Pt₂Rh (Immm, no. 71)
functional: r²SCAN+rVV10
magnetic moment: 1.93 μB/formula unit